| Crystal | Space group | Theory | Unit cell volume (Z = 4) [Å³] |
|---|---|---|---|
| Mn2W | P63/mmc | r2SCAN | 157.9 |